Within r²SCAN, SnIn₃Ag₄Ba₂ [P4̄m2] is found to have a density of states at the Fermi energy including spin-orbit interaction of 0.55 per eV per atom.